DFT results

formula	space group	system	theory	remark	result	experiment
In4Sb3P	P-43m	neutral In vacancy, 32-atom cell	DFT-r2SCAN	doubtful	net magnetic moment of the simulation cell (spin only) 0.109 Bohr magnetons; highest spin moment of any atom 0.005 Bohr magnetons	-
zinc metasilicate ilmenite	-	-	SevenNet-0 (machine-learned potential)	-	Voigt–Reuss–Hill shear modulus 52.78 GPa; Hill Young's modulus E$_{H}$ 144.3 GPa; ΔE (vs. Ibam phase) 120.5 meV per atom; ν$_{VRH}$ 0.367	-
TlInZr2Te4	P-3m1	-	DFT-r2SCAN	-	mean atomic volume 30.7 Å³ per atom	-
Na2O	Fm-3m	-2% uniaxial strain along [001]	DFT-PBEsol	-	theoretical density 2.455 g cm⁻³; average nearest-neighbor distance 2.388 Å; distance from sodium to the closest atom in its first coordination shell 2.388 Å; longest Na–neighbour distance in the first coordination sphere 2.388 Å; average lateral strain 0.323 %	unstrained Na2O (Fm-3m): density 2.36 g/cm³
tetragonal ordered In$_{0.5}$Al$_{0.375}$Ga$_{0.125}$Sb	No. 119	-	DFT-PBEsol	-	theoretical density 5.178 g cm⁻³; average nearest-neighbor distance 2.711 Å; lattice parameter a 8.951 Å; cell length c 12.68 Å; mean interatomic distance between aluminum and its 4 nearest neighbouring atoms 2.686 Å; mean interatomic distance between gallium and its 4 nearest neighbouring atoms 2.677 Å	-
cubic K$_{2}$Na(BF$_{4}$)$_{3}$	No. 198	-	r2SCAN+rVV10	-	theoretical density 2.18 g cm⁻³; ΔE vs. competing phases 47 meV per atom; energy of cohesion 5.02 eV/atom	-
cubic ordered In$_{0.25}$Al$_{0.75}$As	No. 215	-	GFN1-xTB (tight binding)	-	mean atomic volume 22.6 Å³ per atom	-
tetragonal HgZnGeSe$_{4}$	No. 82	-	r2SCAN with spin-orbit coupling	-	r2SCAN VBM valley splitting 0.000 meV	-
monoclinic Bi$_{2}$CoMnO$_{6}$	No. 14	-	r2SCAN+U	-	theoretical density 8.82 g cm⁻³; ΔE vs. competing phases 29 meV per atom	-
cubic Co$_{3}$RuAl$_{4}$	No. 229	-	PET-OMAD-S (machine-learned potential)	-	speed of sound (shear waves, polycrystal) 4.216 km s⁻¹; θ$_{D}$ from elastic constants 611.3 K	-
hexagonal LuScIr$_{6}$B$_{4}$	No. 191	-	DFT-r2SCAN	-	theoretical density 15.09 g cm⁻³; energy of cohesion 7.02 eV/atom; DOS at the Fermi level 0.16 per eV per atom	-
BaCu3O4	Cmmm	-	DFT-HSE06	-	calculated band gap 2.70 eV	-
Co3TmB2	P6/mmm	-	DFT-r2SCAN	-	theoretical density 9.69 g cm⁻³; ΔE vs. competing phases 10 meV per atom; DOS at the Fermi level 0.34 per eV per atom	-
trigonal NaCa(BF$_{4}$)$_{3}$	No. 149	-	DFT-r2SCAN	-	ε$_{inf}$ 1.57	-
trigonal PbTa$_{2}$O$_{6}$ (lead metatantalate)	No. 162	-	DFT (LDA)	-	hole eff. mass (directional harmonic avg.) 0.660 mₑ; Voigt–Reuss–Hill shear modulus 48.96 GPa; Hill Young's modulus E$_{H}$ 128.4 GPa; elastic tensor component C$_{11}$ 261.7 GPa; elastic tensor component C$_{12}$ 138.6 GPa	-
rhombohedral CuSbTe$_{2}$ (copper antimony ditelluride)	No. 166	-	DFT-PBEsol	-	ΔH$_{f}$ -0.02 eV/atom	-
hexagonal MgSnN$_{2}$ (magnesium tin nitride)	No. 187	neutral Li interstitial defect ($\mathrm{Li_{i}}$), cell size N$_{atoms}$ = 32	DFT-r2SCAN	-	density of states within about 0.4 eV of the Fermi energy 0.042 states/eV per atom	-
BN	Fmm2	-	GW (G0W0@PBE)	-	calculated band gap 4.96 eV	BN (hexagonal, P63/mmc): band gap 5.95 eV
orthorhombic Na$_{2}$FeS$_{2}$	No. 72	-	DFT-r2SCAN	-	calculated band gap 1.28 eV	-
Nb5Pd4P4	I4/m	-	DFT-r2SCAN	-	transport spin polarisation P$_{t}$ (negative for minority spin) 0.0 %; minimum plasma frequency over all directions 2.55 eV; ħω_p (largest principal component) 2.67 eV; ρλ product 23.9 10⁻¹⁶ Ω m²; product of bulk resistivity and mean free path along the most favourable axis 22.9 10⁻¹⁶ Ω m²; resistivity scaling figure of merit ρ$_{0}$ × λ (worst axis) 24.5 10⁻¹⁶ Ω m²	-
aluminum-doped silicon with a dopant concentration of 10^19.9 cm⁻³, grown at 1200 °C under a hydrogen partial pressure of 10^−3.5 bar and subsequently annealed at 400 °C	-	-	HSE (25% exact exchange in Si, 33% in Ge) defect energies in mass action	-	log10 of the hole concentration in cm⁻³ 19.90; log₁₀ solid solubility (cm⁻³) 19.73; supersaturation (μ − μ$_{sat}$) 0.0903 eV	-
tetragonal ordered Hg$_{0.5}$Zn$_{0.5}$	No. 123	-	DFT-r2SCAN	-	theoretical density 11.35 g cm⁻³; ΔE vs. competing phases 157 meV per atom; energy of cohesion 0.81 eV/atom; DOS at the Fermi level 0.26 per eV per atom	-
SrCuP	P63/mmc	-	r2SCAN+rVV10	-	theoretical density 4.93 g cm⁻³; ΔE vs. competing phases -125 meV per atom; energy of cohesion 4.17 eV/atom	-
tetragonal ScZrNi	No. 127	-	DFT-PBE	-	theoretical density 5.74 g cm⁻³; ΔE vs. competing phases 57 meV per atom; energy of cohesion 5.32 eV/atom; DOS at the Fermi level 1.34 per eV per atom	-